{"compound": "Sc4O4SeS", "space_group": "P-6m2", "method": "r2SCAN+rVV10", "volume of the conventional unit cell [Å³]": 138.0, "number of formula units Z": 1}
{"compound": "CsBMo2O8", "space_group": "P-3m1", "method": "PBEsol", "unit-cell volume (12 atoms) [Å³]": 197.1, "volume per atom [Å³]": 16.43}
{"compound": "AuF12Na6", "space_group": "P-1", "method": "r2SCAN", "unit-cell volume (Z = 1) [Å³]": 258.4}
{"compound": "BaCaF6Sr", "space_group": "Imm2", "method": "r2SCAN", "unit cell volume (18 atoms) [Å³]": 295.0}
{"compound": "silver tantalate", "space_group": "R-3c", "method": "r2SCAN", "cell volume V (hexagonal axes, 30 atoms) [Å³]": 363.6}
{"compound": "GeSi2Sn2", "space_group": "R3m", "method": "PBEsol", "volume of the conventional unit cell (hexagonal axes, 30 atoms) [Å³]": 782.2, "volume per atom [Å³]": 26.07}
{"compound": "GeSi5V3", "space_group": "I4mm", "method": "r2SCAN", "cell volume [Å³]": 231.9, "number of formula units Z": 2}
{"compound": "SrAc3Fe4O12", "space_group": "Amm2", "method": "r2SCAN+U", "unit cell volume [Å³]": 496.0, "number of atoms in the cell": 40}
{"compound": "Au2InSb2Sn", "space_group": "R3m", "method": "MACE-MPA-0 (machine-learned potential)", "remark": "doubtful: it relaxed to a cell whose proportions differ from the given one's by over 8%", "volume of the unit cell (hexagonal axes) [Å³]": 472.6, "number of atoms in the cell": 18, "volume per atom [Å³]": 26.26}
{"compound": "CdNaP", "space_group": "P4/nmm", "method": "LDA", "volume of the conventional unit cell [Å³]": 124.0, "number of atoms in the cell": 6}
{"compound": "NiP3", "space_group": "Im-3", "method": "r2SCAN", "cell volume V (Z = 8) [Å³]": 473.9}
{"compound": "PbPtTh", "space_group": "F-43m", "method": "r2SCAN+rVV10", "unit cell volume (Z = 4) [Å³]": 319.1, "volume per atom [Å³]": 26.59}
{"compound": "YPt5As", "space_group": "P4/mmm", "method": "r2SCAN", "unit cell volume [Å³]": 119.2, "number of formula units Z": 1}
{"compound": "K2Li2S4Th", "space_group": "C2/m", "method": "HSE06", "unit cell volume [Å³]": 438.7, "number of formula units Z": 2}
{"compound": "IrTiZn2", "space_group": "F-43m", "method": "PBEsol", "conventional cell volume [Å³]": 224.9, "number of atoms in the cell": 16}
{"compound": "SSc4Se3", "space_group": "Pm-3m", "method": "rev-vdW-DF2", "conventional cell volume (8 atoms) [Å³]": 156.7}